Calculated properties

| Compound | Symmetry | Functional | Result |
|---|---|---|---|
| CaHfV2O8 | I-4m2 | r²SCAN | effective e_33 along the optimum direction 0.07 C m⁻²; highest longitudinal piezoelectric charge constant d 0.3 pC/N; max. piezo charge constant d (shear mode) 2.0 pC/N; hydrostatic piezoelectric strain coefficient (magnitude) 0.0 pC/N; largest longitudinal open-circuit electric field per unit uniaxial stress 2.1 mV m/N; max. coupling kt² 0.0 % |
| stannite-type Cu2CoSiS4 | - | r²SCAN and PBEsol+U | effective e_33 along the optimum direction 0.16 C m⁻²; highest longitudinal piezoelectric charge constant d 1.6 pC/N; max. piezo charge constant d (shear mode) 4.1 pC/N; hydrostatic piezoelectric strain coefficient (magnitude) 0.0 pC/N; largest longitudinal open-circuit electric field per unit uniaxial stress 14.5 mV m/N; max. coupling kt² 0.1 % |
| Ta2Co2GaSb (tantalum cobalt gallium antimonide) | I-42d | r²SCAN | effective e_33 along the optimum direction 0.83 C m⁻²; highest longitudinal piezoelectric charge constant d 4.3 pC/N; max. piezo charge constant d (shear mode) 7.4 pC/N; hydrostatic piezoelectric strain coefficient (magnitude) 0.0 pC/N; largest longitudinal open-circuit electric field per unit uniaxial stress 16.2 mV m/N; max. coupling kt² 0.8 % |
| BaMn2O(PO4)2 | C2 | r²SCAN+U and HSE06 | effective e_33 along the optimum direction 0.21 C m⁻²; highest longitudinal piezoelectric charge constant d 5.4 pC/N; max. piezo charge constant d (shear mode) 14.2 pC/N; largest longitudinal open-circuit electric field per unit uniaxial stress 67.4 mV m/N; max. coupling kt² 0.6 %; highest thickness-shear piezoelectric coupling K² 3.7 % |